First-principles data

We ran phonons at Γ and the response to a field (r2SCAN) on Ir2HgZnIn4 (P42/m) (temperature: 600, bands: hse06, carriers: holes, doping: 19) and found that its relative permittivity ε$_r$ (static, AMSET input) is 30.0 and its effective polar optical phonon energy ħω_po is 18 meV.

When Au$_4$MgPd (C2/m) is calculated with r²SCAN, the average imaginary part of the interband relative permittivity (800–2500 nm) is 25.

We ran r2SCAN+rVV10 on C$_{17}$H$_{13}$NO$_5$ (P$\bar{1}$) and found that its energy spacing of the two uppermost valence bands is 0.19 eV.

We ran r²SCAN on Al$_5$Ti$_3$ (Pmmm) and found that its resistivity–mean free path product along the worst axis is 17.0 ×10⁻¹⁶ Ω m².

We ran r²SCAN on CsSbCl6 (R-3) (+2.4% biaxial strain in the (0001) plane, other dimensions held) and found that its mean nearest-neighbour distance is 2.556 angstrom, its shortest Cl nearest-neighbour distance is 2.397 angstrom and its longest Cl–X distance (X = first-shell neighbor) is 2.397 angstrom.

When Ga$_2$O$_6$Ru (Pbcn) is calculated with r²SCAN, the calculated lowest direct bandgap is 0.37 eV.

When BiCa$_2$S (R$\bar{3}$m) is calculated with r2SCAN+rVV10, the R(450 nm) is 21 %, the R(550 nm) is 33 %, the R(633 nm) is 49 % and the R(650 nm) is 50 %.

When HfSSe (P2$_1$/m) (at 600 kelvin) is calculated with r2SCAN+rVV10, the lattice contribution to the thermal conductivity along a within one grain of size 100 nm is 3.8 W m-1 K-1, the lattice contribution to the thermal conductivity along b within one grain of size 100 nm is 4.1 W m-1 K-1 and the intragranular κ$_{lat}$ along the c axis (grain size 100 nm) is 0.61 W m-1 K-1.